At the r2SCAN+D4 level, Cs3TeO4F in P-43m shows a volume of the unit cell (9 atoms) of 233.3 Å³ and a volume per atom of 25.92 Å³.
According to PBEsol, CsH in P63/mmc has a volume of the unit cell (4 atoms) of 118.5 Å³.
At the PBE level, HgZnS2 in P63mc shows a volume of the unit cell of 187.3 Å³ and a number of formula units Z of 2.
According to HSE06, KF in P63/mmc has a volume of the unit cell of 77.28 Å³, a number of formula units Z of 2 and a volume per atom of 19.32 Å³.